Calculated properties

Crystal & Symmetry & Method & Result \\
\hline
TiNi austenite & - & rVV10 & cell volume V 27.52 Å³; number of formula units Z 1; volume per atom 13.76 Å³ \\
wurtzite BeSe & - & r2SCAN & volume of the conventional unit cell 68.88 Å³; number of formula units Z 2; volume per atom 17.22 Å³ \\
Li$_{5}$PO & P4/mmm & MS0 & unit cell volume 75.10 Å³; number of atoms in the cell 7 \\
ScAl$_{3}$C$_{3}$ & P6$_{3}$/mmc & PBEsol & unit cell volume 161.2 Å³; number of formula units Z 2; volume per atom 11.52 Å³ \\
Au$_{2}$CuPbTe$_{4}$ & I-42m & PBEsol & cell volume 485.6 Å³; number of formula units Z 2 \\
BaSrSc$_{4}$O$_{8}$ & P-31m & SevenNet-l3i5 (machine-learned potential) & unit cell volume (14 atoms) 240.0 Å³ \\
AgBiO$_{2}$ & R-3m & PBEsol & cell volume V (hexagonal axes) 217.7 Å³; number of atoms in the cell 12; volume per atom 18.14 Å³ \\
K$_{3}$BSb$_{2}$ & C2/c & HSE06 & volume of the unit cell 900.5 Å³; number of atoms in the cell 24 \\
W$_{5}$C$_{4}$ & R-3m & r2SCAN & unit-cell volume (hexagonal axes, 54 atoms) 601.0 Å³ \\
Sr3Ru2O7 & I4/mmm & PET-OMat-S (machine-learned potential) & unit cell volume (24 atoms) 322.2 Å³ \\
Zr$_{3}$Ti$_{3}$Sn$_{2}$Pb & P-62m & HSE06 & cell volume (Z = 1) 187.6 Å³; volume per atom 20.84 Å³ \\
BaPd$_{2}$PtIn$_{4}$ & R-3m & r2SCAN & unit-cell volume (hexagonal axes, Z = 3) 564.2 Å³; volume per atom 23.51 Å³ \\
NaGdCd$_{10}$O$_{8}$S$_{4}$ & P1 & r2SCAN & conventional cell volume (24 atoms) 456.7 Å³ \\
Sc2S & P63/mmc & r2SCAN & conventional cell volume (Z = 2) 125.9 Å³; volume per atom 20.99 Å³ \\
Mg$_{3}$S$_{2}$Se & P3m1 & PET-MAD-S 1.6 (machine-learned potential) & cell volume V 286.6 Å³; number of formula units Z 2; volume per atom 23.88 Å³ \\
B$_{2}$NP & Ima2 & GFN1-xTB (tight binding) & unit cell volume (32 atoms) 286.3 Å³ \\